DFT results

Task: estimate the r2SCAN+rVV10 result for RbInS₂(110) [No. 15] (In-terminated, with 2 S and S beneath, from the bulk band edges).
Answer: CBM depth below vacuum 3.0 eV

Task: estimate the DFT-r2SCAN result for Rb₂Zn₂Si₈O₁₉ [No. 5].
Answer: me* 0.53 m_0

Q: What does DFT-r2SCAN give for Sc₃Pd₄Zn₄ [No. 71]?
A: The real relative permittivity (n² − k²) at 633 nm is -11 and the imaginary part of the dielectric constant at a wavelength of 633 nm is 16.

Q: What does DFT-HSE06 give for SrAgTeI [R-3m]?
A: The calculated VBM–CBM gap is 2.6 eV.